First-principles data

Tl2Ca2O5 in Cmcm | DFT-r2SCAN | density 7.50 g/cm³ | energy above competing phases 18 meV/atom | cohesive energy 4.37 eV/atom
Y10Mg11In12O44 in P1 | DFT-r2SCAN | density 5.20 g/cm³ | energy above competing phases 43 meV/atom | cohesive energy 5.56 eV/atom